Simulation summary

Compound	Symmetry	Functional	Result
Ti3Fe3AsP2	P-62m	PBEsol	cell volume (9 atoms) 111.4 Å³
orthorhombic LaP$_3$O$_9$	#20	r2SCAN+rVV10	conventional cell volume 717.6 Å³; number of atoms in the cell 52; volume per atom 13.80 Å³
trigonal ZnPt$_2$	#164	r2SCAN	cell volume V 44.01 Å³; number of atoms in the cell 3; volume per atom 14.67 Å³
tetragonal Al$_2$B$_3$N$_5$	#119	PET-OMat-S (machine-learned potential)	volume of the conventional unit cell (Z = 2) 153.1 Å³
silver subfluoride (Ag2F)	P-3m1	PBE	unit cell volume (Z = 1) 46.96 Å³
monoclinic InCs$_6$As$_3$	#11	r2SCAN+rVV10	unit cell volume (20 atoms) 780.8 Å³
monoclinic HfSr$_2$SbO$_6$	#14	PBEsol	conventional cell volume 275.8 Å³; number of formula units Z 2
L10 GaTi	#123	MACE-MPA-0 (machine-learned potential)	volume of the conventional unit cell 31.42 Å³; number of atoms in the cell 2; volume per atom 15.71 Å³
orthorhombic PdHf$_2$O	#63	SevenNet-l3i5 (machine-learned potential)	unit cell volume (Z = 4) 248.9 Å³
trigonal CuMg$_3$Li$_2$As$_3$	#156	r2SCAN	volume of the conventional unit cell 170.2 Å³; number of formula units Z 1; volume per atom 18.91 Å³
monoclinic CrPbO$_4$	-	r2SCAN	unit cell volume (Z = 4) 352.1 Å³
tetragonal BiSc$_2$O$_2$	#139	LDA	volume of the conventional unit cell (Z = 2) 163.0 Å³
rhombohedral TlCaSCl	#160	optPBE-vdW	cell volume (hexagonal axes) 345.9 Å³; number of atoms in the cell 12
rhombohedral Cu$_5$S$_2$SeTe$_2$	#160	PBEsol	cell volume V (hexagonal axes) 599.0 Å³; number of formula units Z 3
hexagonal InN	-	PBEsol	unit cell volume 61.57 Å³; number of atoms in the cell 4
tetragonal Pd$_4$Si	#125	PBEsol	volume of the conventional unit cell 147.1 Å³; number of atoms in the cell 10; volume per atom 14.71 Å³